Calculated properties

[harmonic phonons (r²SCAN+U, with PBEsol+U's Born charges)] CrNi2LiO4 (Fmmm): vibrational entropy at 298 K by r2SCAN+U = 129.6 J/(mol K), lowest phonon among the waves that double the cell (negative if imaginary) by r2SCAN+U = 119 cm⁻¹, ratio of the lowest phonon gap's upper edge to its lower (1 if there is no gap) by r2SCAN+U = 1, highest phonon at Γ without the LO shift by r2SCAN+U = 607 cm⁻¹, most imaginary phonon (negative, or 0 if there is none) by r2SCAN+U = 0 cm⁻¹, lowest optical phonon at Γ (negative if imaginary) by r2SCAN+U = 189 cm⁻¹
[harmonic phonons (r²SCAN+U, with PBEsol+U's Born charges)] CaV3O7 (Pnma): vibrational entropy at 298 K by r2SCAN+U = 196 J/(mol K), lowest phonon among the waves that double the cell (negative if imaginary) by r2SCAN+U = 36 cm⁻¹, ratio of the lowest phonon gap's upper edge to its lower (1 if there is no gap) by r2SCAN+U = 1.32, highest phonon at Γ without the LO shift by r2SCAN+U = 1068 cm⁻¹, most imaginary phonon (negative, or 0 if there is none) by r2SCAN+U = 0 cm⁻¹, lowest optical phonon at Γ (negative if imaginary) by r2SCAN+U = 60 cm⁻¹